Simulation summary

At the r²SCAN level, tetragonal LiBS2 (I-42d, No. 122) shows a calculated density of 2.30 g/cm³ and a cohesive energy per atom of 4.34 eV/atom.
At the r²SCAN level, tetragonal Li4SrN2 (I41/amd, No. 141) shows a calculated density of 2.46 g/cm³, an energy relative to competing phases of -15 meV per atom and a cohesive energy per atom of 3.06 eV/atom.
According to r²SCAN, tetragonal ScNi4Be8 (I4/mmm, No. 139) has a calculated density of 4.50 g/cm³, a cohesive energy per atom of 4.34 eV/atom and a D(E_F) of 0.42 per eV per atom.
At the r²SCAN+rVV10 level, Ba2Pd4GaSn (P2/m) shows a calculated density of 7.58 g/cm³, a cohesive energy per atom of 4.30 eV/atom and a D(E_F) of 0.523 per eV per atom.
According to r²SCAN+rVV10, orthorhombic HfNAt (Pmmn, No. 59) has a calculated density of 9.00 g/cm³ and an energy relative to competing phases of -96 meV per atom.
At the r²SCAN level, tetragonal Co2Ni2Be3P (P-4m2, No. 115) shows a calculated density of 6.70 g/cm³, an energy relative to competing phases of 49 meV per atom, a cohesive energy per atom of 4.59 eV/atom and a D(E_F) of 0.29 per eV per atom.
According to r²SCAN+U, rhombohedral KSrCrF6 (R3, No. 146) has a calculated density of 3.15 g/cm³.
According to r²SCAN+rVV10, tetragonal KNa2BP2 (P42/mnm, No. 136) has a calculated density of 1.74 g/cm³, an energy relative to competing phases of 56 meV per atom and a cohesive energy per atom of 3.21 eV/atom.
According to r²SCAN+U, PbNiO3 (Pnma) has a calculated density of 9.22 g/cm³ and an energy relative to competing phases of 16 meV per atom.
According to r²SCAN, cubic AgZnN (F-43m, No. 216) has a calculated density of 7.745 g/cm³, a nearest-neighbor distance averaged over all atoms of 2.354 Å, an a of 5.436 Å and a ⟨d_NN⟩ (Ag site, 4-fold coordination) of 2.354 Å.
According to r²SCAN, tetragonal Mg4ReN5 (I4, No. 79) has a calculated density of 5.74 g/cm³, an energy relative to competing phases of 36 meV per atom and a cohesive energy per atom of 4.61 eV/atom.
According to r²SCAN, tetragonal Mn7Ge3 (I4/mmm, No. 139) has a calculated density of 7.15 g/cm³, an energy relative to competing phases of 12 meV per atom, a cohesive energy per atom of 3.59 eV/atom and a D(E_F) of 0.49 per eV per atom.
According to r²SCAN, rhombohedral LiNbN2 (R-3m, No. 166) has a calculated density of 5.10 g/cm³, an energy relative to competing phases of 42 meV per atom and a cohesive energy per atom of 5.50 eV/atom.
At the r²SCAN+rVV10 level, Ta4C3Sb2 (P-3m1) (no spin) shows a calculated density of 11.87 g/cm³, a cohesive energy per atom of 7.39 eV/atom and a D(E_F) of 0.404 per eV per atom.
According to r²SCAN, KNaCdTe2 (Cccm) has a calculated density of 4.07 g/cm³, an energy relative to competing phases of 27 meV per atom and a cohesive energy per atom of 2.46 eV/atom.
According to r²SCAN+rVV10, hexagonal WSi2N4 (P63/mmc, No. 194) has a calculated density of 6.88 g/cm³, an energy relative to competing phases of -77 meV per atom and a cohesive energy per atom of 6.49 eV/atom.